Calculated properties

phonons alone in r2SCAN, at 300 K predicts that hexagonal B₈Ti₃Y [P6/mmm] (spin-orbit: if heavy) has a ρ_ph(300 K) from r2SCAN with any SOC correction of 8.95 μΩ-cm and an electron mean free path λ at 300 K (r2SCAN, with any SOC correction) of 22.2 nm.
r2SCAN predicts that monoclinic Li₃Np₂PuSe₆ [C2/m] has a Np magnetic moment of 3.72 μ_B and a Pu magnetic moment of 4.87 μ_B.
r2SCAN predicts that Ca2GaAlO5 [Ima2] has a rigidity modulus of 78 GPa and a Young modulus of 198 GPa.
HSE06 predicts that a neutral zinc-on-yttrium antisite defect (Zn(Y)) in tetragonal Ga₄Pt₃Y₂Zn [P4̄m2] (30-atom supercell, elemental reference states) (remark: doubtful: it includes the strain energy of another functional's geometry) has a formation energy of 3.49 eV.
r2SCAN predicts that tetragonal AuNbPd₆ [P4/mmm] has an unscreened plasma frequency of 4.32 eV, a v_F,rms of 4.83 ×10⁵ m/s, a ρλ of 14.5 ×10⁻¹⁶ Ω m², a plasma frequency along the direction where it is lowest of 3.18 eV, a ħω_p (max) of 4.78 eV and a resistivity × MFP along the best axis of 12.2 ×10⁻¹⁶ Ω m².
SCAN+rVV10 gives orthorhombic Al₂GaP₃ [Imm2] a calculated band gap E_g of 1.85 eV.
r2SCAN+U gives orthorhombic chromium(III) fluoride [Pnma] an average electron effective mass of 1.70 mₑ.
HSE06 + SOC gives the junction between In₀.₃₁₂₅Ga₀.₆₈₇₅As₀.₀₆₂₅Sb₀.₉₃₇₅ and Al₀.₇₅Ga₀.₂₅As₀.₀₆₂₅Sb₀.₉₃₇₅ on GaSb(001) a conduction band offset ΔE_c (positive if lower in In₀.₃₁₂₅Ga₀.₆₈₇₅As₀.₀₆₂₅Sb₀.₉₃₇₅) of 0.649 eV, a valence band offset ΔE_v (positive if lower in Al₀.₇₅Ga₀.₂₅As₀.₀₆₂₅Sb₀.₉₃₇₅) of 0.451 eV, a calculated band gap E_g of In₀.₃₁₂₅Ga₀.₆₈₇₅As₀.₀₆₂₅Sb₀.₉₃₇₅ of 0.311 eV and a calculated band gap E_g of Al₀.₇₅Ga₀.₂₅As₀.₀₆₂₅Sb₀.₉₃₇₅ of 1.41 eV.